Calculated properties

Ga₃As₂Sb (space group P31m, trigonal) was studied in r2SCAN meta-GGA, where its volume of the conventional unit cell (12 atoms) equals 296.3 Å³ and its volume per atom equals 24.69 Å³.